First-principles data

## MgAlVO₄ (space group No. 74)
r2SCAN+U results
electron density of states mass: 3.6 m_e
effective density of conduction states at 300 K: 1.7e+20 per cm³
distance to the next conduction band of its spin: 0.00 eV
hole mass: 9.2 m_e
hole density of states mass: 14 m_e
effective density of valence states at 300 K: 1.4e+21 per cm³